DFT results

PrRhSi (space group P4/nmm) was studied in HSE, where its DOS near E<sub>F</sub> (about ±0.2 eV) equals 0.465 states/eV per atom, its spin polarization around the Fermi energy equals 68.08 % and its largest on-site spin moment equals 2.089 μB.

Ge<sub>3</sub>MoO<sub>6</sub> (space group P-1, triclinic) was studied in r²SCAN+U+rVV10, where its density equals 5.49 g/cm^3 and its formation energy with respect to competing phases equals 89 meV per atom.

Rh2Ir (space group P63/mmc) was studied in r²SCAN, for the best-conducting or the mean polarisation, where its energy of the first plasmon for the polarisation of highest conductivity or averaged over polarisations equals 8.99 eV.

In<sub>2</sub>GaAlP<sub>4</sub> (space group P3m1, trigonal) was studied in GGA-PBEsol, where its Θ<sub>D</sub> (elastic) equals 355.1 K.

SiTe (space group Cmc2<sub>1</sub>, orthorhombic) (at T = 600 K) was studied in r²SCAN+rVV10, where its lattice component of thermal conductivity (κ<sub>l</sub>) equals 4.3 W m-1 K-1, its κ<sub>L</sub> (isotopically pure) equals 4.3 W m-1 K-1, its κ<sub>ph</sub> with boundary scattering for 100 nm grains equals 3.4 W m-1 K-1, its lattice component of thermal diffusivity equals 3.0 mm²/s, its C<sub>V</sub> equals 1.40 MJ/(m³ K) and its heat-capacity-weighted relative anharmonic linewidth (% of phonon frequency) equals 1.8.

Within r²SCAN, the (101) surface of K2NiF4-type Ca<sub>2</sub>SiO<sub>4</sub> (space group I4/mmm, tetragonal) (terminated by a half layer of Ca over O, from the bulk band edges) is found to have a surface ionization potential (IP) of 3.4 eV.

Cr4SiSe8 (space group F-43m) was studied in HSE, where its calculated bandgap energy equals 0.8 eV.

Mo at the W position (15-fold site) in W<sub>3</sub>CoB<sub>3</sub> (space group Cmcm, orthorhombic) (on 1 of 18 sublattice sites) was studied in MACE-MPA-0 (machine-learned potential), where its substitution energy E<sub>sub</sub> equals -0.2 eV.

Ti<sub>3</sub>Mn<sub>2</sub>Fe (space group P4/mmm, tetragonal) was studied in r²SCAN, where its density of electronic states at ε<sub>F</sub> equals 0.71 per eV per atom.

Within r²SCAN, Mg<sub>4</sub>SnSi (space group P4/mmm, tetragonal) is found to have a hole effective mass in the ab plane of 0.29 m₀ and a m<sub>h</sub>* along c of 0.36 m₀.

Within r²SCAN, TaNiSi (space group F-43m, cubic) (remark: doubtful: two programs disagree under PBEsol) is found to have an electrical resistivity at 300 K of 72 uOhm cm.

RbHoO<sub>2</sub>(10-14) (R-3m) on As<sub>2</sub>Te<sub>3</sub>(201) (C2/m) was studied in r²SCAN+rVV10, where its separation work equals 0.334 J/m2, its minimum distance across the interface d<sub>min</sub> equals 2.24 Å and its interface dipole barrier equals -1.48 eV.

Within optPBE-vdW, Hg<sub>3</sub>Mg<sub>2</sub>Se<sub>5</sub> (space group R3m, rhombohedral) (remark: without LO-TO splitting) is found to have a maximum zone-center phonon frequency (no LO-TO splitting) of 290 cm^-1.

Within r²SCAN+rVV10 with HSE06 band edges, Ru(10-11) (P6<sub>3</sub>/mmc)/AsS<sub>2</sub>(100) (P2<sub>1</sub>) (remark: this method failed a lab check: a barrier's change between two metals on one substrate) is found to have a φ<sub>Bn</sub> of 0.84 eV and a φ<sub>Bp</sub> of 1.21 eV.

Sr3Ga3Ge2SbO14 (space group P321) (-1.5% biaxial strain in the (0001) plane) was studied in r²SCAN (remark: without LO-TO splitting), where its maximum zone-center phonon frequency (no LO-TO splitting) equals 847 cm^-1.

Ni5(PO4)4 (space group P-1) was studied in r²SCAN+U, where its dE_g/dP equals 29.8 meV/GPa, its calculated slope of E<sub>g</sub> versus the natural logarithm of volume equals -2.17 eV, its calculated direct-gap volume deformation potential a<sub>V</sub> equals -1.82 eV, its slope of ln(magnetic moment) vs. ln(volume) equals 0.70 and its bulk modulus (K) equals 72.8 GPa.

Within r²SCAN+rVV10, BaSr2Te3 (space group P-3m1) is found to have a dE_g/dP of -65.8 meV/GPa, a calculated slope of E<sub>g</sub> versus the natural logarithm of volume of 2.31 eV, a calculated direct-gap volume deformation potential a<sub>V</sub> of 1.89 eV and a bulk modulus (K) of 35.1 GPa.

SiO<sub>2</sub>(10-10) (P3<sub>2</sub>21) on MoS<sub>2</sub>(0001) (R3m) was studied in r²SCAN+rVV10, where its minimum distance across the interface d<sub>min</sub> equals 2.61 Å.

Within r²SCAN, Ni<sub>2</sub>Rh<sub>7</sub> (space group P-31m, trigonal) is found to have a magnetization M of 0.0 μB per atom.

SrNi2Cu3 (space group P6/mmm) was studied in r²SCAN (remark: metallic, and in good metals electrons carry most of the heat), where its Pugh ratio (K/G) equals 2.28, its longitudinal sound velocity equals 4.84 km/s, its S-wave velocity V<sub>S</sub> equals 2.55 km/s, its Debye sound velocity v<sub>D</sub> equals 2.85 km/s, its θ<sub>Debye</sub> equals 345 K and its lower limit of lattice thermal conductivity equals 0.91 W m-1 K-1.

Ba<sub>2</sub>MgAu (space group P4/mmm, tetragonal) was studied in r²SCAN, where its PDOS(E<sub>F</sub>) of barium 5d orbitals per eV per atom of Ba equals 1.36 and its PDOS(E<sub>F</sub>) of gold 5d orbitals per eV per atom of Au equals 0.081.

Within HSE06+D3, a two-dimensional crystal of SbAsTe<sub>3</sub> (space group Pnma, orthorhombic) (2 layers thick) is found to have a cleavage energy E<sub>cl</sub> of 0.3 J/m2.

CsCdCmSe<sub>3</sub> (space group Cmcm, orthorhombic) was studied in HSE, where its calculated bandgap energy equals 3.0 eV.

Within r²SCAN, Y<sub>4</sub>CoGa<sub>12</sub> (space group Im-3m, cubic) is found to have an ε<sub>2</sub>^inter(0.5 eV) of 107, an ε<sub>2</sub>^inter(0.75 eV) of 59, an ε<sub>2</sub>^inter(1 eV) of 50, an ε<sub>2</sub>^inter(1.25 eV) of 51, an ε<sub>2</sub>^inter(1.5 eV) of 33 and an ε<sub>2</sub>^inter(2 eV) of 29.

Zr<sub>3</sub>Cu<sub>5</sub> (space group C2/c, monoclinic) was studied in r²SCAN (remark: the magnetic order is undecided), where its magnetization M equals 0.0 μB per atom.

Ga<sub>2</sub>BiP (space group I-42d, tetragonal) was studied in GW (G₀W₀@HSE06), where its calculated direct gap E<sub>g</sub>^dir equals 0.65 eV, its VBM quasiparticle weight Z equals 0.77 and its spectral weight of the quasiparticle peak at the CBM equals 0.77.

Within r²SCAN+U, BaPr<sub>2</sub>CuO<sub>5</sub> (space group P4/mbm, tetragonal) is found to have an O 2p orbital occupancy per atom of 5.0 and an O 2p-band center vs. VBM (occupied states) of -2.23 eV.

Within r²SCAN+rVV10, GeS (space group P3m1, trigonal) (at T = 600 K) is found to have a Λ<sub>median</sub> of heat-carrying phonons of 13 nm, a median group speed of heat-conducting phonon modes of 2.4 km/s and a median lifetime of the phonons responsible for heat conduction of 4.5 ps.

Within r²SCAN, monoclinic PuPm2Sr3N6 (space group C2/m) (remark: 4f levels left out) is found to have an E above hull of 3 meV per atom, a density of 7.23 g/cm^3 and a net moment of the non-4f electrons of 2 μB per formula unit.

BaMn<sub>2</sub>V<sub>2</sub>O<sub>8</sub> (space group R-3, rhombohedral) was studied in r²SCAN+U, where its magnetization M equals 0.0 μB per atom.

CsSc2Zr2N5 (space group R-3m) was studied in r²SCAN, where its fractional area of the dominant set of symmetry-equivalent faces on the Wulff polyhedron equals 76 % and its elongation of the equilibrium crystal habit equals 1.

Within B3LYP+SOC, Mg<sub>2</sub>Cd<sub>5</sub>STe<sub>6</sub> (space group R3m, rhombohedral) ((0001) plane strained biaxially by +2.4%) is found to have a calculated bandgap energy of 1.1 eV.